GaNi6Ge (P4/mmm) / r2SCAN meta-GGA / unit cell volume: 88.40 Å³ / number of formula units Z: 1
AgBi2GaO5 (P21) / r2SCAN+rVV10 / unit cell volume: 281.7 Å³ / number of atoms in the cell: 18 / volume per atom: 15.65 Å³